{"formula": "B1 Ga1 P2", "sg": "R3m, No. 160", "xc": "GGA-PBE", "unit cell volume (hexagonal axes, Z = 3) [Å³]": 193.2}
{"formula": "Co3 Ni4 O12 Y1", "sg": "Im-3, No. 204", "xc": "PBE+U", "conventional cell volume (40 atoms) [Å³]": 388.8}